hexagonal HfB2 (11-20)/tetragonal WO3 (001) by r2SCAN+rVV10 (remark: this method failed a lab check: work of separation) => work of separation 2.36 J/m²
MgNi5P2 (No. 71) by SevenNet-0 (machine-learned potential) => formation energy -0.49 eV per atom
CsPaPuO6 (No. 74) by r2SCAN shifted to the HSE06 gap => refractive index at long wavelengths 2.06, electronic permittivity 4.26, refractive index at 589 nm 2.18, birefringence at long wavelengths 0.109, birefringence at 589 nm 0.209, onset of direct absorption at 1 per μm 2.52 eV
Sc2CrIr5B2 (No. 127), vanadium replacing Cr, sublattice concentration 1/4 by PBEsol => substitution energy -1.05 eV
Sc4SnC2Se (No. 187), neutral Se on the Sn site (Se_Sn), 32-site supercell by LDA => density of states within about 0.4 eV of the Fermi level 0.243 states/eV per atom
Fe6PbSi (No. 123) by SOGGA11 => volume 13.3 Å³ per atom
Ba2OS (No. 31) by r2SCAN and r2SCAN+rVV10 (remark: signs depend on the cell's orientation) => ions' part of the Pockels coefficient (r33) 3.29 pm/V, ions' part of the Pockels coefficient (r51) -4.64 pm/V, ions' part of the Pockels coefficient (r42) -3.25 pm/V, ions' part of the Pockels coefficient (r13) -2.84 pm/V, ions' part of the Pockels coefficient (r23) -1.70 pm/V
CrIr7 (No. 225), under biaxial strain of +3% in the (111) plane, other dimensions fixed by PBEsol => density of states within about 0.2 eV of the Fermi level 0.934 states/eV per atom, spin polarisation near the Fermi level 16.57 %, largest spin moment on one atom 2.154 μB, magnetocrystalline anisotropy per volume (positive for an easy axis) 0.157 MJ/m³, orbital moment of the most magnetic element 0.095 μB, energy relative to the unstrained cell 61.60 meV/atom